r2SCAN predicts that NbPtAu in Cmcm has a real dielectric function ε1(633 nm) of 0.97 and an ε2 at 633 nm of 25. r2SCAN predicts that cubic CuMnPt6 in Fm-3m has a real dielectric function ε1(633 nm) of -10 and an ε2 at 633 nm of 22.